compound  space group  method  remark  V/N [A^3/atom]
Bi2Mn2Ca  P21/m  PET-OMat-S (machine-learned potential)  not the ground state  24.9
SnPd4Mg5  P4/mmm  r2SCAN  -  17.2